First-principles data

[DFT (PBEsol)] InTlBi2 [I-42d]: conventional cell volume = 625.6 Å³, number of atoms in the cell = 16, volume per atom = 39.10 Å³
[r2SCAN+D3(BJ)] InSeS2 [P1]: unit cell volume (Z = 2) = 208.0 Å³
[DFT (PBEsol)] MnRh6In5 [Cmmm]: unit cell volume = 379.0 Å³, number of formula units Z = 2
[DFT (PBEsol)] Zr5Sn3 [P6_3/mcm]: unit cell volume (Z = 2) = 353.4 Å³
[LAK] AgSbF4 [P4/mmm]: cell volume = 89.13 Å³, number of atoms in the cell = 6
[r2SCAN+rVV10] CsCl-type TiZn: unit-cell volume (Z = 1) = 30.12 Å³, volume per atom = 15.06 Å³
[hybrid DFT (HSE06)] YSc5Rh3Pd3 [Imm2]: conventional cell volume = 427.3 Å³, number of formula units Z = 2, volume per atom = 17.80 Å³
[rev-vdW-DF2] Cd4BiTeSBr [I-4m2]: volume of the conventional unit cell = 431.9 Å³, number of formula units Z = 2, volume per atom = 26.99 Å³
[r2SCAN+D4] Bi2Hg3S2Cl8 [C2/m]: conventional cell volume = 804.9 Å³, number of atoms in the cell = 30
[DFT (PBEsol)] SrCoIn2 [Cmcm]: unit cell volume (Z = 4) = 360.4 Å³
[DFT (r2SCAN)] ThFe2P2 [P4/nmm]: volume of the unit cell = 153.4 Å³, number of atoms in the cell = 10
[PET-MAD-S 1.6 (machine-learned potential)] fluorite-type SrBr2: volume of the conventional unit cell = 404.4 Å³, number of atoms in the cell = 12